Task: estimate the r2SCAN result for Mg5Pt3 (I4/mcm).
Answer: volume of the unit cell 556.5 Å³ and number of atoms in the cell 32

Task: estimate the r2SCAN+D3(BJ)-ATM result for Sn$_2$HfS$_3$Se$_3$ (P3m1).
Answer: volume of the unit cell 221.6 Å³ and number of atoms in the cell 9

Task: estimate the r2SCAN result for Ca$_9$Mg$_4$Sb$_9$ (Pbam).
Answer: volume of the unit cell 1310 Å³ and number of atoms in the cell 44

Q: What does LDA give for potassium hexafluorophosphate (Fm-3m)?
A: The volume of the unit cell is 553.7 Å³, the number of atoms in the cell is 32 and the volume per atom is 17.30 Å³.

Task: estimate the LAK result for K$_2$MgH$_4$ (I4/mmm).
Answer: volume of the unit cell (Z = 2) 215.4 Å³ and volume per atom 15.38 Å³

Task: estimate the PET-OMAD-S (machine-learned potential) result for Ni$_4$SiGe$_3$ (Pm).
Answer: volume of the unit cell 102.2 Å³ and number of formula units Z 1

Q: What does HSE12 give for Nb$_2$WMoCo$_8$ (P3m1) (remark: doubtful: a missing or small moment may come from starting with too little spin, or none)?
A: The volume of the unit cell is 144.1 Å³, the number of atoms in the cell is 12 and the volume per atom is 12.01 Å³.

Q: What does LDA+U give for Cr$_2$F$_3$Cl$_3$ (R3)?
A: The volume of the unit cell (hexagonal axes, Z = 3) is 389.2 Å³.

Q: What does r2SCAN give for WMoC (Pna21)?
A: The volume of the unit cell (12 atoms) is 149.7 Å³.

Q: What does r2SCAN give for Sc$_3$FeS$_6$ (R-3)?
A: The volume of the unit cell (hexagonal axes, 60 atoms) is 1243 Å³ and the volume per atom is 20.72 Å³.

Q: What does r2SCAN give for Cd$_4$O$_2$TeSe (I-4)?
A: The volume of the unit cell (16 atoms) is 365.6 Å³ and the volume per atom is 22.85 Å³.

Task: estimate the PBEsol result for Sr$_2$Mg$_2$SiGe (P4mm).
Answer: volume of the unit cell 152.1 Å³, number of atoms in the cell 6 and volume per atom 25.35 Å³

Q: What does PBEsol give for Zn$_4$S$_3$O (Cm)?
A: The volume of the unit cell (Z = 2) is 274.9 Å³.

Q: What does r2SCAN+U give for Li$_4$Cr$_2$Si$_3$O$_{10}$ (C2/c)?
A: The volume of the unit cell is 826.9 Å³ and the number of atoms in the cell is 76.

Q: What does HSE06 give for CoNi$_2$Ag (R-3m) (remark: doubtful: the cells may be in different spin or electronic states, so their differences needn't come from the stated change)?
A: The volume of the unit cell (hexagonal axes) is 166.4 Å³, the number of atoms in the cell is 12 and the volume per atom is 13.87 Å³.

Q: What does PET-MAD-S 1.6+D3(BJ) (machine-learned potential) give for Na$_3$LiS$_4$ (P-3m1)?
A: The volume of the unit cell is 158.8 Å³, the number of formula units Z is 1 and the volume per atom is 19.85 Å³.

Task: estimate the r2SCAN result for ZnGaAl$_2$Sb$_4$ (I-42m).
Answer: volume of the unit cell (16 atoms) 462.1 Å³

Q: What does r2SCAN+rVV10 give for NaCuTe$_2$ (P4/nmm)?
A: The volume of the unit cell (Z = 2) is 200.9 Å³ and the volume per atom is 25.11 Å³.

Q: What does PBEsol give for TaW4MoAs6 (P3m1)?
A: The volume of the unit cell (Z = 1) is 204.9 Å³ and the volume per atom is 17.07 Å³.

Q: What does PET-OMat-S (machine-learned potential) give for Si$_4$Sn$_3$Ge (P-43m)?
A: The volume of the unit cell is 211.1 Å³ and the number of formula units Z is 1.

Task: estimate the SG4 result for zinc blende aluminium arsenide (F-43m).
Answer: volume of the unit cell (8 atoms) 181.9 Å³

Q: What does r2SCAN+rVV10 give for PbZnBr$_2$I$_2$ (C2/m)?
A: The volume of the unit cell is 400.9 Å³ and the number of formula units Z is 2.

Q: What does r2SCAN+U give for K2TaWO6 (Fm-3m)?
A: The volume of the unit cell (Z = 4) is 497.2 Å³.

Task: estimate the PBEsol result for In$_3$AuAs$_4$ (I-42m).
Answer: volume of the unit cell 433.6 Å³ and number of formula units Z 2

Task: estimate the PBEsol result for MgSnO$_2$ (P2$_1$/m).
Answer: volume of the unit cell 127.0 Å³ and number of formula units Z 2

Q: What does r2SCAN give for Zr$_2$Pt$_9$Au (P4/mmm)?
A: The volume of the unit cell is 193.6 Å³ and the number of formula units Z is 1.

Q: What does SCAN give for cubic mercuric telluride (F-43m)?
A: The volume of the unit cell is 273.0 Å³ and the number of formula units Z is 4.

Q: What does PBEsol give for ordered In$_{0.5}$Ga$_{0.5}$As (P3m1)?
A: The volume of the unit cell (4 atoms) is 101.6 Å³ and the volume per atom is 25.40 Å³.

Q: What does HSE06 give for La2NbAsO8 (I-4m2)?
A: The volume of the unit cell is 377.3 Å³ and the number of atoms in the cell is 24.

Task: estimate the EAM (force field) result for W$_3$MoCu$_2$Al$_{10}$ (P4/mmm).
Answer: volume of the unit cell (16 atoms) 258.2 Å³ and volume per atom 16.14 Å³

Q: What does PBEsol give for SnCdHgZnS$_4$ (Pm) (remark: doubtful)?
A: The volume of the unit cell is 208.4 Å³ and the number of atoms in the cell is 8.

Task: estimate the PET-OMat-S (machine-learned potential) result for calcium fluoride hydride (P4$_2$22).
Answer: volume of the unit cell 165.0 Å³ and number of formula units Z 4